Computed values

monoclinic MgCrF4 [C2/c] by r2SCAN+U → rms displacement along one axis at 0 K (Mg) 0.052 Å, rms displacement along one axis at 0 K (Cr) 0.046 Å, rms displacement along one axis at 0 K (F) 0.063 Å
hexagonal ScCuGe [P-62m], electron carriers by HSE06+SOC → Seebeck coefficient at 300 K (doping 1e+18 per cm³) -15 μV/K, Seebeck coefficient at 300 K (doping 1e+19 per cm³) -15 μV/K, Seebeck coefficient at 300 K (doping 1e+20 per cm³) -15 μV/K, Seebeck coefficient at 300 K (doping 1e+21 per cm³) -4 μV/K